Calculated properties

Task: estimate the MACE-MPA-0+D3(BJ) (machine-learned potential) result for tungsten molybdenum selenide (WMoSe₄) (Pmma).
Answer: unit cell volume 247.2 Å³, number of atoms in the cell 12 and volume per atom 20.60 Å³

Task: estimate the DFT (r2SCAN) result for the Co-Pt compound CoPt₃ (P-6m2).
Answer: unit cell volume (4 atoms) 57.92 Å³ and volume per atom 14.48 Å³